compound, symmetry, functional, electronic specific heat coefficient C_el/T [mJ/(mol K²)]
SnCo2Ni5, I4/mmm, PBEsol+DMFT, 140.00